1. a-Si36.2Mg5.4O19.9N38.6: r2SCAN+rVV10 (remark: a learned potential made the glass) electronic dielectric constant 3.44, static dielectric constant 7.87
2. a-Zn-Al-O (cation ratio Zn:Al = 73:27): r2SCAN+rVV10 (remark: a learned potential made the glass) electronic dielectric constant 3.55, static dielectric constant 12.2
3. amorphous Sn46In27Al16Zn11 oxide: r2SCAN+rVV10 (remark: a learned potential made the glass) electronic dielectric constant 4.14, static dielectric constant 15.2
4. a-Ge-Ta-O (cation ratio Ge:Ta = 55:45): r2SCAN+rVV10 (remark: a learned potential made the glass) electronic dielectric constant 3.56, static dielectric constant 11.7
5. a-Al-Si-O (cation ratio Al:Si = 73:27): r2SCAN+rVV10 (remark: a learned potential made the glass) electronic dielectric constant 2.63, static dielectric constant 7.13
6. a-Si33.4Zr4.1O37.5N25: r2SCAN+rVV10 (remark: a learned potential made the glass) electronic dielectric constant 3.23, static dielectric constant 7.19
7. amorphous Si52La29Zr19 oxynitride with 35% N: r2SCAN+rVV10 (remark: a learned potential made the glass) electronic dielectric constant 4.09, static dielectric constant 15.6
8. a-Al-Hf-Zr-O (cation ratio Al:Hf:Zr = 39:37:24): r2SCAN+rVV10 (remark: a learned potential made the glass) electronic dielectric constant 4.01, static dielectric constant 18.2
9. a-Si15.6Al14.8B8.6O50.7N10.4: r2SCAN+rVV10 (remark: a learned potential made the glass) electronic dielectric constant 2.63, static dielectric constant 5.90
10. amorphous silicon-arsenic-selenium (36 at.% Si, 28 at.% As and 36 at.% Se): r2SCAN+rVV10 (remark: a learned potential made the glass) electronic dielectric constant 7.26, static dielectric constant 9.51